DFT results

With r²SCAN+U, we obtain for lanthanum magnesium molybdenum oxide (La4MgMo2O12) [C2/m, No. 12] a unit cell volume of 555.6 Å³ and a number of atoms in the cell of 38.
Calculations on molybdenum phosphide (MoP) [Pnma, No. 62] with optB88-vdW yield a unit cell volume of 119.9 Å³ and a number of formula units Z of 4.
Calculations on HgCl2·H2O [P21] with r²SCAN+rVV10 yield a unit cell volume of 208.6 Å³ and a number of atoms in the cell of 12.
Calculations on silver palladium hydride (AgPdH3) [P63/mmc, No. 194] with MACE-MPA-0 (machine-learned potential) yield a unit cell volume of 98.86 Å³ and a number of formula units Z of 2.